InAl2N3 (P3m1), +2.25% biaxial strain in the (10-10) plane, other dimensions held; PET-OMat-S (machine-learned potential); strain energy 14.52 meV/atom; average in-plane stress (σxx + σyy)/2 (tensile > 0) 8.028 GPa
CsCl2 (I4/mmm), -1.5% uniaxial strain along [100]; AM05; strain energy 0.443 meV/atom; tension-positive uniaxial stress -0.178 GPa
CaPdPO6 (P312), -2.4% biaxial strain in the (0001) plane; PET-OMat-S (machine-learned potential); strain energy 14.03 meV/atom; average in-plane stress (σxx + σyy)/2 (tensile > 0) -8.140 GPa
Pb2MgSSe2 (Imm2), +0.75% uniaxial strain along [100]; LDA; strain energy 0.308 meV/atom; tension-positive uniaxial stress 0.561 GPa
ordered Mg0.5Zn0.5O (P3m1), -1.5% uniaxial strain along [11-20]; rigid-ion Morse (force field); strain energy 0.779 meV/atom; tension-positive uniaxial stress -1.433 GPa
ordered CdS0.2Te0.8 (I-4), +1.12% shear strain between [001] and [110]; AM05; strain energy 0.259 meV/atom; shear stress σs 0.230 GPa
La2CoGa8 (P4/mmm), +1% uniaxial strain along [100]; PET-OMat-S (machine-learned potential); strain energy 0.659 meV/atom; tension-positive uniaxial stress 1.018 GPa
hexagonal GST-147, +1.5% uniaxial strain along [11-20], other dimensions held; rVV10; strain energy 1.714 meV/atom; tension-positive uniaxial stress 1.088 GPa
Co2Ni3Cu2Al7 (Amm2), -3% biaxial strain in the (010) plane; MACE-MPA-0 (machine-learned potential); strain energy 25.31 meV/atom; average in-plane stress (σxx + σyy)/2 (tensile > 0) -11.96 GPa
ScAlCl6, 2D slab, +1.5% biaxial strain in its plane; PET-OMat-S (machine-learned potential); strain energy 2.339 meV/atom; mean normal membrane stress (tension positive) 0.573 N/m
ordered Sc0.5In0.25Al0.25N (Pm), +1% biaxial strain in the (010) plane; PBEsol; strain energy 1.564 meV/atom; average in-plane stress (σxx + σyy)/2 (tensile > 0) 2.057 GPa
CrRhPd6 (P4/mmm), -3% biaxial strain in the (110) plane; MACE-MPA-0 (machine-learned potential); strain energy 16.84 meV/atom; average in-plane stress (σxx + σyy)/2 (tensile > 0) -6.441 GPa
CuMnO2 (P-1), +2% uniaxial strain along [100]; SevenNet-0 (machine-learned potential); strain energy 1.837 meV/atom; tension-positive uniaxial stress 2.304 GPa
LaLuCu2O2Se2 (P4mm), -0.8% uniaxial strain along [100]; r2SCAN; strain energy 0.499 meV/atom; tension-positive uniaxial stress -1.176 GPa
CH3F2NOS (P-1), +2% biaxial strain in the (100) plane; rVV10; strain energy 0.508 meV/atom; average in-plane stress (σxx + σyy)/2 (tensile > 0) 0.343 GPa
CsK3H4 (I4/mmm), +2.4% biaxial strain in the (001) plane, other dimensions held; r2SCAN; strain energy 2.800 meV/atom; average in-plane stress (σxx + σyy)/2 (tensile > 0) 0.685 GPa